{"compound": "ruthenium aluminum silicide Ru3Al2Si3", "space_group": "P-1", "system": "Ru(Al) defect, site 2i at 0.05 0.64 0.27, in the growth that favours it most", "method": "r²SCAN with HSE06 band edges", "formation energy with Fermi level in mid gap [eV]": 2.31}
{"compound": "hafnium titanium copper silicide Hf2TiCu4Si4", "space_group": "C2/m", "system": "neutral Cu(Si) defect (next to 2 Cu, 4 Hf, 1 Si and 2 Ti), 33-atom cell, from the pure elements", "method": "DFT-r2SCAN", "defect formation energy [eV]": 0.90}
{"compound": "Eu3SiO6", "space_group": "Cmc21", "method": "DFT-r2SCAN", "electrons per atom (filled shells, O 2p)": 4.9, "band centre from the Fermi level (filled shells, O 2p) [eV]": -4.02}
{"compound": "Ta-Ru compound Ta3Ru", "space_group": "P4/mmm", "method": "DFT-r2SCAN", "nearest neighbours (Ta–Ru) [Å]": 2.77, "nearest neighbours (Ta–Ta) [Å]": 2.82}